C15H24N2O4 (space group P1); r²SCAN+rVV10; energy separation between the two highest valence bands: 0.23 eV
Y10NiCd3 (space group P6_3/mmc); DFT (r2SCAN); 11 component of the elastic stiffness tensor in Voigt notation: 88.0 GPa; 12 component of the elastic stiffness tensor in Voigt notation: 30.0 GPa; 13 component of the elastic stiffness tensor in Voigt notation: 34.8 GPa; 33 component of the elastic stiffness tensor in Voigt notation: 102 GPa; 44 component of the elastic stiffness tensor in Voigt notation: 26.5 GPa
Ta14WRu (space group Cmmm); DFT (r2SCAN); width of the energy range where the principal components of Re ε differ in sign: 0.00 eV; average interband contribution to Im(ε) in the 800–2500 nm range: 38
CuHgInTe3 (space group Cm), Cu_Te (q = 0) center (next to 1 Cu, 1 Hg and 2 In), 36-atom cell; hybrid DFT (HSE06); computed energy gap between occupied and unoccupied states: 0.000 eV
MnGa4 (space group Im-3m), +2% biaxial strain in the (001) plane, other dimensions held; PBEsol+DMFT; maximum long-time d-shell magnetic moment in the paramagnetic phase: 0.749 Bohr magnetons; maximum equal-time d-shell moment: 2.054 Bohr magnetons; mass enhancement factor: 1.776
CoCrTe6 (space group R-3); DFT (r2SCAN); net spin moment: 0.0 μB/atom
lanthanum indium oxide (LaInO3) (space group P2_1/m); DFT (r2SCAN); rms displacement u_rms of La along [100] at T = 298 K: 0.082 Å; b-axis RMS displacement of La at 298 K: 0.071 Å; u_rms of La along c at 298 K: 0.077 Å; rms displacement u_rms of In along [100] at T = 298 K: 0.075 Å; b-axis RMS displacement of In at 298 K: 0.066 Å; u_rms of In along c at 298 K: 0.089 Å
Sr2Cr3As2O2 (space group I4/mmm); DFT (r2SCAN); modulus of rigidity: 55.2 GPa; elastic modulus: 133 GPa; Poisson coefficient: 0.21; density: 5.57 g/cm^3; K: 68.2 GPa; universal elastic anisotropy index: 0.84
Ca on ZnTe(001); DFT (r2SCAN); interfacial energy γ: -3.66 J/m²
Hf2GaP (space group P6_3/mmc); DFT (r2SCAN); density: 10.01 g/cm^3; average nearest-neighbor distance: 2.614 Å; cell parameter a: 3.551 Å; c-axis length: 13.90 Å; mean distance between the phosphorus site and the 6 closest atoms: 2.534 Å
RbNpGeO5 (space group C2/c); DFT (r2SCAN); distance to the convex hull: 65 meV atom⁻¹; cohesion energy: 5.41 eV/atom; density: 6.05 g/cm^3; formation energy per atom including spin-orbit coupling: -2.532 eV/atom
Mo5MnRh6 (space group Cmmm); DFT (r2SCAN); net spin moment: 0.0 μB/atom
EuLuAuTe3 (space group P2_1/m); r²SCAN+rVV10; average volume per atom: 29 A^3/atom
La3PdIn12 (space group P4/mmm); DFT (r2SCAN); average volume per atom: 26 A^3/atom
TiCoNi2(100) (space group Amm2); DFT (r2SCAN); r2SCAN Ead(H2O): -0.97 eV; r2SCAN Ead(NH3): -1.28 eV; adsorption energy of H2O relative to that of NH3 at the r²SCAN level: 0.309 eV
chalcopyrite copper aluminum sulfide, -3% biaxial strain in the (110) plane; HISS; lowest zone-center optical phonon frequency (negative if imaginary): 78.36 1/cm
A-site-ordered perovskite YCu3Fe4O12(100), top layer half a plane of Fe, then 2 O; r²SCAN+U; on-site magnetic moment μ of the outermost Fe atoms: 3.65 Bohr magnetons
ZnIn2Se2S2 (space group C2); r²SCAN and r²SCAN+rVV10 (remark: signs depend on the cell's orientation); ionic part of the EO coefficient r12: 1.20 pm/V; ionic part of the EO coefficient r32: -0.88 pm/V; ionic part of the EO coefficient r61: 0.21 pm/V; ionic part of the EO coefficient r43: -0.66 pm/V; ionic part of the EO coefficient r41: -0.24 pm/V; ionic part of the EO coefficient r22: -0.12 pm/V
C7H9Br4NTi (space group Aea2); r²SCAN+rVV10; effective mass of electrons along the crystallographic a axis: 16 m0; electron effective mass me* along the b direction: 38 m0
AgGaSn3 (space group C2/m); DFT (r2SCAN); 11 component of the elastic stiffness tensor in Voigt notation: 66.9 GPa; 12 component of the elastic stiffness tensor in Voigt notation: 44.3 GPa; 13 component of the elastic stiffness tensor in Voigt notation: 48.7 GPa; 22 component of the elastic stiffness tensor in Voigt notation: 69.7 GPa; 23 component of the elastic stiffness tensor in Voigt notation: 34.7 GPa; 33 component of the elastic stiffness tensor in Voigt notation: 58.7 GPa
Zr3Ti3CoSe2 (space group P-62m); DFT (r2SCAN); modulus of rigidity: 79.5 GPa; elastic modulus: 200 GPa; Poisson coefficient: 0.26; density: 6.77 g/cm^3; K: 140 GPa; universal elastic anisotropy index: 0.15
dicobalt germanide (Co2Ge) (space group Pnma), (100)-oriented surface, 4.9 Å film; PBEsol+DMFT; maximum long-time d-shell magnetic moment in the paramagnetic phase: 1.283 Bohr magnetons; maximum equal-time d-shell moment: 1.745 Bohr magnetons; mass enhancement factor: 2.993
ScAlSi (space group Cmcm); DFT (r2SCAN); density: 3.23 g/cm^3; energy above the convex hull of competing phases: 10 meV atom⁻¹; cohesion energy: 4.71 eV/atom; D(EF): 0.30 per eV per atom
Mg3MnAu4 (space group P4/mmm); r²SCAN with spin–orbit coupling; magnetic anisotropy energy density: -2.52 MJ/m³; anisotropy energy E_ani: -2.2 meV per magnetic atom; spin magnetization: 0.37 T
InAs0.4375P0.5625/In0.6875Al0.3125As on InP(001); HSE06 with spin–orbit coupling; conduction band step from the first layer to the second layer: 0.169 eV; valence band step from the second layer to the first layer: -0.062 eV; computed bandgap of the first layer: 0.896 eV; computed bandgap of the second layer: 1.003 eV
NbMnB2 (space group Pnma); r²SCAN with spin–orbit coupling; magnetic anisotropy energy density: 0.24 MJ/m³; anisotropy energy E_ani: 0.059 meV per magnetic atom
Au8SF6 (space group R-3); DFT (r2SCAN) (remark: doubtful); average nearest-neighbor distance: 2.170 Å; c-axis length: 9.856 Å
HgBeS2 (space group Pna2_1); DFT (r2SCAN); rms displacement u_rms of Hg along [100] at T = 298 K: 0.136 Å; b-axis RMS displacement of Hg at 298 K: 0.130 Å; u_rms of Hg along c at 298 K: 0.126 Å; rms displacement u_rms of Be along [100] at T = 298 K: 0.100 Å; b-axis RMS displacement of Be at 298 K: 0.099 Å; u_rms of Be along c at 298 K: 0.099 Å
Mg2Pd6Pt (space group P4_2/mnm); DFT (r2SCAN); 11 component of the elastic stiffness tensor in Voigt notation: 257 GPa; 12 component of the elastic stiffness tensor in Voigt notation: 82.5 GPa; 13 component of the elastic stiffness tensor in Voigt notation: 132 GPa; 33 component of the elastic stiffness tensor in Voigt notation: 201 GPa; 44 component of the elastic stiffness tensor in Voigt notation: 78.3 GPa; 66 component of the elastic stiffness tensor in Voigt notation: 25.2 GPa
AlAs/In0.5625Ga0.4375P heterostructure, pseudomorphic on GaAs(001); HSE06 with spin–orbit coupling; conduction band step from the first layer to the second layer: -0.020 eV; valence band step from the second layer to the first layer: -0.116 eV; computed bandgap of the first layer: 1.971 eV; computed bandgap of the second layer: 1.835 eV
LaIrSi3 (space group I4mm); DFT (r2SCAN); intraband plasma frequency: 4.02 eV; Fermi-surface rms average of vF: 6.03 ×10⁵ m/s; product of electrical resistivity ρ and carrier mean free path λ: 19.2 ×10⁻¹⁶ Ω m²; smallest principal plasma frequency: 4.00 eV; maximum plasma frequency: 4.08 eV; product of bulk resistivity and mean free path (ρ0λ) along the optimal axis: 17.8 ×10⁻¹⁶ Ω m²
Cu2CdGeSe2S2 (space group C2), Li_Cd center; r²SCAN with HSE06 band edges; acceptor ionization energy (0/-): 0.05 eV; charge-state transition level (0/-) under the CBM: 1.15 eV